DFT results

Formula	Symmetry	System	Method	Average phonon linewidth-to-frequency ratio at 300 K from the Boltzmann transport equation with PBEsol [%]	κC/(κP + κC) at T = 300 K (PBEsol phonon BTE) [%]
Mo3Se3Br	R-3, no. 148	temperature: 300	Boltzmann equation in PBEsol	0.92	1.80